First-principles data

- Cd5S3Se2 in I-4m2: PBEsol formation energy -0.61 eV/atom
- Cs4KPu3O12 in Immm: r2SCAN formation energy -2.45 eV/atom
- Na2AgPS4 in Pmn2_1: r2SCAN formation energy -0.76 eV/atom
- C18H14O4 in P-1: r²SCAN+rVV10 formation energy -0.20 eV/atom
- Ni3Pd12Zn in P4/mmm: r2SCAN formation energy -0.06 eV/atom
- Ra2MnF6 in P-3m1: r²SCAN+U formation energy -3.72 eV/atom
- YZn4Ge2 in Pnma: r2SCAN formation energy -0.31 eV/atom
- CrAm2O4 in I4/mmm: r²SCAN+U formation energy -2.93 eV/atom
- Sr2MgWN4 in Pmmn: r2SCAN formation energy -1.11 eV/atom
- Ce2MnO4 in Fd-3m: r²SCAN+U formation energy -3.06 eV/atom
- Pr7O8Te2 in P-4m2: r²SCAN+D4 formation energy -3.21 eV/atom
- Ni8AlB2 in C2/m: r2SCAN formation energy -0.25 eV/atom